Simulation summary

| Formula | Theory | Remark | Result |
|---|---|---|---|
| interface of CdSe0.75Te0.25 with AlSb on a (110) CdSe0.75Te0.25 substrate | HSE06 + SOC | - | valence band step from AlSb to CdSe0.75Te0.25 -0.887 eV; computed Eg(CdSe0.75Te0.25) 1.184 eV; computed Eg(AlSb) 1.505 eV |
| Al0.0625Ga0.9375N/Al0.4375Ga0.5625N on GaN(0001) | HSE06 + SOC | this method failed a lab check: barrier for holes | valence band step from Al0.4375Ga0.5625N to Al0.0625Ga0.9375N 0.231 eV |
| YAl0.25In0.75O3/BaTi0.25Ge0.75O3 on PrScO3(001) | a dielectric-dependent hybrid + SOC | - | valence band step from BaTi0.25Ge0.75O3 to YAl0.25In0.75O3 0.106 eV; computed Eg(YAl0.25In0.75O3) 5.189 eV; computed Eg(BaTi0.25Ge0.75O3) 3.222 eV |
| interface of AgTaO3 with KTaO3 on a (001) KTaO3 substrate | a dielectric-dependent hybrid + SOC | - | valence band step from KTaO3 to AgTaO3 0.693 eV; computed Eg(AgTaO3) 3.232 eV; computed Eg(KTaO3) 3.775 eV |